{"formula": "Sc6GeS4", "sg": "Cmcm, No. 63", "xc": "r²SCAN", "D(E_F) [per eV per atom]": 0.48}